When IrSi2 [C2/m] is calculated with r²SCAN, the volume of the unit cell is 177.9 Å³ and the number of formula units Z is 4. We ran HSEsol on CuInS₂ [P3m1] and found that its cell volume V is 75.13 Å³ and its number of atoms in the cell is 4. We ran LDA on Ni9Pt2Pd [P4/mmm] and found that its cell volume V (Z = 1) is 134.5 Å³ and its volume per atom is 11.21 Å³. When Hf₂CrRh [P4/mmm] is calculated with r²SCAN, the unit-cell volume (Z = 1) is 67.58 Å³. We ran r²SCAN on ZrBeB [I41md] and found that its volume of the conventional unit cell (12 atoms) is 140.8 Å³ and its volume per atom is 11.73 Å³. When C₈H₁₆Cl₂CuHg₂N₈ [P1̄] is calculated with r2SCAN+rVV10, the volume of the unit cell (Z = 1) is 430.3 Å³ and the volume per atom is 11.63 Å³. When Ta₂V [P4/nmm] is calculated with r²SCAN, the unit cell volume (Z = 2) is 99.34 Å³. We ran vdW-DF2 on ScRuIn5 [P4/mmm] and found that its cell volume (Z = 1) is 176.5 Å³ and its volume per atom is 25.22 Å³. We ran PBEsol on α-Fe₂O₃ [R3̄c] (remark: doubtful) and found that its unit-cell volume (hexagonal axes) is 252.7 Å³, its number of atoms in the cell is 30 and its volume per atom is 8.424 Å³. We ran r²SCAN on ordered BaTe₀.₂₅Se₀.₇₅ [R3̄m] and found that its unit cell volume (hexagonal axes, 24 atoms) is 922.5 Å³ and its volume per atom is 38.44 Å³. We ran PET-OMat-S+D3(BJ) (machine-learned potential) on ZrCl4 [C2/c] and found that its unit-cell volume is 548.9 Å³, its number of formula units Z is 4 and its volume per atom is 27.44 Å³. When CaIn₂TiO₆ [P2₁] is calculated with r²SCAN, the cell volume V is 236.2 Å³ and the number of formula units Z is 2. We ran EAM (force field) on Fe3CoPdAu [Amm2] and found that its unit cell volume is 156.1 Å³, its number of formula units Z is 2 and its volume per atom is 13.01 Å³. We ran MACE-MPA-0+D3(BJ) (machine-learned potential) on Mo₄SSeTe₆ [Pm] and found that its volume of the conventional unit cell (12 atoms) is 278.4 Å³. We ran HSE06 on WMoPtAl [F-43m] and found that its volume of the conventional unit cell (Z = 4) is 241.4 Å³. When Na₃SmSb₂ [Ia3̄] is calculated with r2SCAN+rVV10, the unit-cell volume is 3127 Å³ and the number of atoms in the cell is 96.